Calculated properties

Task: estimate the r2SCAN+SOC result for monoclinic CsSn<sub>3</sub>Br<sub>7</sub> in C2/m.
Answer: r2SCAN+SOC band gap 2.04 eV

Task: estimate the r2SCAN+SOC result for monoclinic Y(CN<sub>2</sub>)F in P2<sub>1</sub>/m.
Answer: r2SCAN+SOC band gap 3.73 eV

Q: What does r2SCAN+SOC give for tetragonal RbMgBrCl<sub>2</sub> in P4/mmm?
A: The r2SCAN+SOC band gap is 4.54 eV.

Q: What does r2SCAN+SOC give for triclinic K<sub>4</sub>(H<sub>3</sub>AsO<sub>4</sub>)(HSO<sub>4</sub>)<sub>2</sub>(SO<sub>4</sub>) in P-1?
A: The r2SCAN+SOC band gap is 5.12 eV.

Q: What does r2SCAN+SOC give for RbK2GaAs2 in Ibam, #72?
A: The r2SCAN+SOC band gap is 0.79 eV.

Q: What does r2SCAN+SOC give for monoclinic CH<sub>4</sub>MoN<sub>2</sub>O<sub>4</sub> in P2/c?
A: The r2SCAN+SOC band gap is 3.21 eV.

Task: estimate the r2SCAN+SOC result for Cs2ThI5Cl in I4mm, #107.
Answer: r2SCAN+SOC band gap 3.15 eV

Task: estimate the r2SCAN+SOC result for monoclinic K<sub>2</sub>La<sub>4</sub>Cu<sub>4</sub>S<sub>9</sub> in C2/m.
Answer: r2SCAN+SOC band gap 1.09 eV